Computed values

We ran the bands' velocities (r2SCAN, with PBEsol's spin-orbit correction) on PbZr2C MAX phase (spin-orbit: if heavy) and found that its unscreened free-carrier plasma energy (r2SCAN meta-GGA, any SOC correction included) is 4.68 eV.